Calculated properties

1. tetragonal zinc orthotitanate (Zn₂TiO₄) [P4₃22, #95], point defect Oᵢ, growth conditions giving the lowest defect formation energy: r2SCAN with HSE06 band edges formation energy (EF = Eg/2) 2.86 eV
2. triclinic Bi1 Ca1 O5 V1 [P-1, #2]: DFT-r2SCAN average Bader charge of Ca 1.65 e, average Bader charge of Bi 1.96 e, average Bader charge of V 2.25 e, average Bader charge of O -1.17 e
3. monoclinic Ca1 O9 Zr4 [C2/m, #12]: DFT-r2SCAN energy separation between the two highest valence bands 0.06 eV
4. trigonal Cs3 F1 H2 [P-3m1, #164]: PBEsol+D3(BJ) effective mass of electrons 0.53 m0
5. trigonal Pt3 Se4 Te4 V1 [P3m1, #156], ferromagnetic (10-10) sheets with alternating magnetization: HSE06+D3(BJ) calculated energy gap 0.00 eV
6. monoclinic Ge2 Hg2 S3 Te1 [Cm, #8]: DFT-PBEsol mean atomic volume 22.4 Å^3/atom
7. SrMgPd2Hg [I-4m2], on the lattice of SrMgPd2Zn: DFT-PBEsol incompressibility 98 GPa
8. antiperovskite Ca₃SnO(210), terminated by Ca₂O over CaSn, from the bulk band edges: DFT-HSE06 surface electron affinity 2.18 eV